{"formula": "ScCu/InAlAs₂ (110)", "xc": "r²SCAN", "interfacial energy per unit area (γ_int) [J m-2]": -0.76}
{"formula": "ZrN/InP (100)", "xc": "r²SCAN", "interfacial energy per unit area (γ_int) [J m-2]": 1.30}
{"formula": "PdSi on Ge(001)", "xc": "r²SCAN", "interfacial energy per unit area (γ_int) [J m-2]": 0.66}
{"formula": "Mo/α-Ga₂O₃ (0001)", "xc": "r²SCAN", "interfacial energy per unit area (γ_int) [J m-2]": 0.33}
{"formula": "IrSn/ZnO (0001̄)", "xc": "r²SCAN", "interfacial energy per unit area (γ_int) [J m-2]": 0.60}
{"formula": "Mg on CdSe(000-1)", "xc": "r²SCAN", "interfacial energy per unit area (γ_int) [J m-2]": -1.14}
{"formula": "YNi/α-Ga₂O₃ (0001)", "xc": "r²SCAN", "interfacial energy per unit area (γ_int) [J m-2]": -5.08}
{"formula": "Ti₅Sn₃/4H-SiC (0001)", "xc": "r²SCAN", "interfacial energy per unit area (γ_int) [J m-2]": 1.60}